With rev-vdW-DF2, we obtain for N2O2Te3 (C2/c) a ⟨d⟩ from the Te site to its 2 NNs of 2.007 Å.